First-principles data

According to PBE, ScInO3 (space group P2/m, No. 10) has a cell volume (10 atoms) of 122.2 Å³.
According to PBEsol, TaNb4VC3 (space group Cm) has a unit cell volume of 238.8 Å³ and a number of atoms in the cell of 18.
At the r²SCAN level, LaK5O4 (space group Immm, No. 71) shows a conventional cell volume (20 atoms) of 421.2 Å³ and a volume per atom of 21.06 Å³.
At the HSE06 level, Cd5TeS4 (space group I-4m2, No. 119) shows a unit-cell volume of 545.6 Å³ and a number of formula units Z of 2.